Computed values

MACE-MPA-0 (machine-learned potential) gives orthorhombic Zn$_3$O$_2$Se (space group No. 44) a volume of the unit cell of 183.4 Å³, a number of formula units Z of 2 and a volume per atom of 15.28 Å³. HSE12s predicts that tetragonal Al$_4$Rh$_6$WMo (space group No. 139) has a volume of the unit cell of 320.1 Å³ and a number of formula units Z of 2. MACE-MPA-0 (machine-learned potential) gives tetragonal GeSiO$_4$ (space group No. 82) a unit cell volume of 195.3 Å³ and a number of formula units Z of 2. r²SCAN gives Cs2InCl5 (space group I4mm) a volume of the conventional unit cell of 582.6 Å³, a number of formula units Z of 2 and a volume per atom of 36.41 Å³. r²SCAN predicts that Sr2NiNbO6 (space group Fm-3m) has a volume of the conventional unit cell (Z = 4) of 479.2 Å³. r²SCAN gives tetragonal Fe$_2$KP$_4$ (space group No. 139) a unit cell volume (14 atoms) of 235.6 Å³. r²SCAN+rVV10 predicts that cubic ReZr (space group No. 221) has a unit-cell volume of 35.32 Å³ and a number of atoms in the cell of 2. r²SCAN+U gives tetragonal K$_2$NiWO$_{10}$P$_2$ (space group No. 92) a unit cell volume (Z = 4) of 901.8 Å³. PBEsol gives hexagonal ZnYSi (space group No. 189) a cell volume V of 166.6 Å³ and a number of atoms in the cell of 9. r²SCAN predicts that Na8CeSi6O18 (space group R-3m) has a volume of the conventional unit cell (hexagonal axes) of 1264 Å³ and a number of atoms in the cell of 99. r²SCAN predicts that trigonal Al$_{16}$Ba$_8$O$_{31}$ (space group No. 149) has a cell volume V (55 atoms) of 828.3 Å³. PBE predicts that Y2BAlN4 (space group Pmm2) has a unit cell volume of 101.1 Å³, a number of atoms in the cell of 8 and a volume per atom of 12.63 Å³.